Formula  Symmetry  Functional  Remark  Result
rhombohedral thallium bismuth telluride  R-3m  PET-OMAD-S (machine-learned potential)  -  C44 29.68 GPa; VRH Poisson's ratio 0.266; longitudinal wave velocity of the polycrystalline aggregate 2.580 km/s; speed of sound (shear waves, polycrystal) 1.457 km/s; θ_D from elastic constants 149.6 K
trigonal MoHfSi  P3m1  DFT (r2SCAN)  without LO-TO splitting  highest Γ-point phonon frequency 428 1/cm